With r²SCAN, we obtain for Fe3Zn4 (I4/mmm) a cell volume of 182.6 Å³ and a number of atoms in the cell of 14.
Calculations on K<sub>4</sub>P<sub>3</sub> (Cmcm) with PBE+D3(BJ) yield a cell volume of 804.7 Å³ and a number of formula units Z of 4.
Calculations on V<sub>6</sub>Fe<sub>5</sub>Ni (Immm) with r²SCAN yield a cell volume of 302.6 Å³, a number of atoms in the cell of 24 and a volume per atom of 12.61 Å³.
Calculations on wurtzite carborundum with GGA-PBEsol yield a cell volume of 41.43 Å³ and a number of atoms in the cell of 4.
With B1WC, we obtain for NaLiAgSb (F-43m) a cell volume of 311.1 Å³ and a number of formula units Z of 4.
With BEEF-vdW, we obtain for In<sub>3</sub>AlPNSb<sub>2</sub> (Pm) a cell volume of 209.3 Å³ and a number of atoms in the cell of 8.
With r²SCAN+rVV10, we obtain for Y<sub>8</sub>Fe<sub>2</sub>InGa<sub>5</sub> (I4/mmm) a cell volume (32 atoms) of 721.4 Å³ and a volume per atom of 22.54 Å³.
With r²SCAN+rVV10, we obtain for Ba<sub>11</sub>SnSiAs<sub>8</sub> (Iba2) a cell volume (84 atoms) of 2884 Å³.
With r²SCAN, we obtain for BaRhCd (Pnma) a cell volume (Z = 4) of 302.9 Å³ and a volume per atom of 25.24 Å³.
With r²SCAN, we obtain for HfFeAs (Pnma) a cell volume of 186.1 Å³, a number of atoms in the cell of 12 and a volume per atom of 15.51 Å³.
Calculations on Cs<sub>2</sub>NaTiCl<sub>6</sub> (Fm-3m) with r²SCAN yield a cell volume (Z = 4) of 1126 Å³.
Calculations on Hf<sub>4</sub>Ti<sub>2</sub>SiGe<sub>3</sub> (Amm2) with HSE yield a cell volume of 354.0 Å³ and a number of formula units Z of 2.
Calculations on PdPb<sub>2</sub> (I4/mcm) with r²SCAN yield a cell volume of 284.4 Å³ and a number of formula units Z of 4.
With r²SCAN, we obtain for La<sub>5</sub>Ga<sub>2</sub>Ge (I4/mcm) a cell volume of 943.0 Å³ and a number of formula units Z of 4.
Calculations on Zr<sub>3</sub>TiCo<sub>2</sub>Ge<sub>2</sub> (Pm) with r²SCAN yield a cell volume of 135.7 Å³, a number of atoms in the cell of 8 and a volume per atom of 16.97 Å³.
With PET-OMat-S (machine-learned potential), we obtain for FePtPdNi (Pmmm) a cell volume of 54.36 Å³ and a number of atoms in the cell of 4.
With HSE, we obtain for Sc<sub>3</sub>CoAg<sub>2</sub> (Cmmm) a cell volume of 442.0 Å³ and a number of formula units Z of 4.
With r²SCAN, we obtain for Tl<sub>4</sub>PtS<sub>2</sub>Cl<sub>2</sub> (Pbam) a cell volume (18 atoms) of 470.9 Å³ and a volume per atom of 26.16 Å³.
Calculations on Zn<sub>4</sub>SiGeO<sub>8</sub> (F-43m) with rigid-ion Morse (force field) yield a cell volume of 544.9 Å³ and a number of atoms in the cell of 56.
With r²SCAN, we obtain for Zn<sub>3</sub>Sn<sub>7</sub> (P-1) a cell volume (Z = 2) of 576.2 Å³.
Calculations on Pd7MoSe16 (R-3) with r²SCAN+rVV10 yield a cell volume (hexagonal axes, 72 atoms) of 1418 Å³.
Calculations on Ba<sub>2</sub>Pt<sub>6</sub>GaSb (C2/m) with r²SCAN yield a cell volume (Z = 2) of 460.6 Å³ and a volume per atom of 23.03 Å³.
Calculations on ordered Cd<sub>0.25</sub>Zn<sub>0.75</sub>O (P3m1) with LDA yield a cell volume (8 atoms) of 99.46 Å³.
With GGA-PBEsol, we obtain for scandium dioxide (C2/m) a cell volume (Z = 4) of 125.3 Å³.